With r2SCAN+rVV10 shifted to the HSE06 gap, we obtain for C$_4$H$_7$N$_3$O$_5$S (Cc, No. 9) a refractive index at 589 nm at 34° to the c axis of 1.49, a refractive index n$_b$ at 589 nm of 1.76 and a refractive index at 589 nm in a direction 54° from the a axis of 1.90.
Calculations on Se on Pb's site in rock-salt PbSe (Fm-3m) with r2SCAN+rVV10 with HSE06 band edges (remark: further charges may be stable) yield a (2-/0) defect level above the top of the valence band of 0.12 eV and a (2-/0) defect level below the bottom of the conduction band of 0.61 eV.
Calculations on the (001) face of calcium iron molybdenum oxide (Ca₂FeMoO₆) (P2₁/c) (outermost layer 2 O, subsurface FeMo, from the bulk band edges) with HSE06 hybrid DFT yield a valence band maximum below the vacuum level of 5.02 eV.
With HSE06 hybrid DFT, we obtain for RbTl2NpCl8 (P2/m) a calculated min. direct gap of 0.40 eV.
With r2SCAN with HSE06 band edges, we obtain for Cu vacancy in CuInZrSe3 (Cmcm) (in the growth that favours it most) a midgap formation energy of 0.28 eV.
With r2SCAN+D3(BJ), we obtain for a sheet of TiSTe (P2/m) (4 layers) a mean nearest-neighbour distance of 2.531 angstrom, an out-of-plane distance between the outermost atoms of 23.07 angstrom and a mean interlayer spacing ⟨d⟩ of 6.447 angstrom.
With r2SCAN meta-GGA, we obtain for Tl$_2$CaF$_8$ (C2/m, No. 12) an electron effective mass of 0.63 m_e.
Calculations on Zr$_5$Te$_6$ (P-3m1, No. 164) with r2SCAN+rVV10 yield a rigidity modulus of 47.0 GPa, an elastic modulus of 117 GPa, a negative ratio of transverse to axial strain of 0.25, a density ρ of 7.14 g cm⁻³, a bulk modulus of elasticity of 78.0 GPa and a universal anisotropic index of 0.60.
Calculations on K$_3$Fe$_2$O$_4$ (Fdd2, No. 43) with r2SCAN+U yield an elastic stiffness constant C$_{11}$ of 110 GPa, an elastic stiffness constant C$_{12}$ of 44.4 GPa, an elastic stiffness constant C$_{13}$ of 42.3 GPa, an elastic stiffness constant C$_{22}$ of 112 GPa, an elastic stiffness constant C$_{23}$ of 52.2 GPa and an elastic stiffness constant C$_{33}$ of 104 GPa.
Calculations on Ag2Hg7P8Br6 (C2/m) with r2SCAN + SOC yield a hole-band spin splitting of 0.00 meV, a valence-band spin-splitting strength α$_v$ of 0.00 eV Å, a conduction band spin-splitting energy of 0.00 meV and a conduction-band spin-splitting coefficient α of 0.00 eV Å.
Calculations on Sc4AuGeC (Cmcm) with r2SCAN meta-GGA yield a DOS at the Fermi level of 0.44 per eV per atom.
With r2SCAN+rVV10, we obtain for Ba$_2$LaAl$_2$Sb$_4$ (C2/m, No. 12) an elastic stiffness constant C$_{44}$ of 16.9 GPa, an elastic stiffness constant C$_{55}$ of 19.4 GPa, an elastic stiffness constant C$_{66}$ of 21.8 GPa, an elastic stiffness constant C$_{15}$ of 3.1 GPa, an elastic stiffness constant C$_{25}$ of 2.0 GPa and an elastic stiffness constant C$_{35}$ of 0.4 GPa.
With LDA+SOC, we obtain for MgScTa (I4mm, No. 107) a density of states within about 0.2 eV of the Fermi energy of 0.603 states/eV per atom and a Fermi velocity averaged over the Fermi surface of 2.741 10⁵ m/s.
With r2SCAN with HSE06 band edges, we obtain for Li on Zn's site in HgZn2S3 (Fdd2) (site 8a at 0 0 0.5) a (0/+) defect level above the top of the valence band of 0.03 eV, a (0/+) defect level below the bottom of the conduction band of 2.08 eV, a (-/0) defect level above the top of the valence band of 0.06 eV and a (-/0) defect level below the bottom of the conduction band of 2.05 eV.
Calculations on Cr3Ga on 3C-SiC(110) with r2SCAN meta-GGA yield an areal energy density of the interface of 2.62 J m⁻².
Calculations on MgMnWO$_6$ (P4$_2$nm, No. 102) with r2SCAN+U yield a total magnetic moment per atom of 0.00 μB per atom.